compound & space group & case & method & remark & result \\
\hline
monoclinic CuBSeS & Cc & $\mathrm{Mn_{Cu}}$ & r2SCAN with HSE06 band edges & - & unpaired electron number in the q = +1 state 5; unpaired electron number in the q = 0 state 4; unpaired electron number in the q = -2 state 0.00; unpaired electron number in the q = -3 state 1 \\
tetragonal HfO$_{2}$(100)/CdP$_{2}$(100) & - & - & r2SCAN+rVV10 with HSE06 band edges & - & valence band offset of HfO$_{2}$ with respect to CdP$_{2}$ -2.63 eV; conduction band offset of HfO$_{2}$ with respect to CdP$_{2}$ 1.56 eV \\
BaCuP2O7 & P-1 & - & r2SCAN shifted to the HSE06 gap & - & absorption threshold for vertical transitions at α = 1 μm⁻¹ 4.36 eV; theoretical absorption onset energy minus bandgap 0.04 eV; absorption threshold for vertical transitions at α = 10 μm⁻¹ 4.60 eV; direct optical absorption coefficient α at λ = 589 nm 0.00 per μm; limiting efficiency of a 0.5-micrometre-thick solar cell based on the direct absorption spectrum 0.0 % \\
ilmenite-type zinc metatitanate & R$\bar{3}$ & $\mathrm{Zn_{i}}$ & HSE06 & further charges may be stable & ZPL for capture of a valence-band hole (initial charge state +1) 3.85 eV; E$_{rel}$ (h⁺ capture at q = +1) 0.87 eV; average vibrational quantum for hole capture by a center of charge +1 78 meV; lower bound on the Huang–Rhys factor S for hole capture in charge state +1 11.2; classical barrier for nonradiative hole capture in charge state +1 2.58 eV; luminescence band maximum for radiative capture of a hole by the defect with charge +1 2.99 eV \\